Simulation summary

At the r2SCAN level, As<sub>2</sub>SSe<sub>2</sub> in R-3m, #166 shows a mean electron mass of 0.15 m_e. According to r2SCAN+rVV10, BaLaSb2Te6 in P21/c has a mean electron mass of 0.21 m_e.